Calculated properties

- LaAlGe2 (P-3m1): OFR2 electronic density of states near the Fermi level (within about 0.4 eV) 0.353 states/eV per atom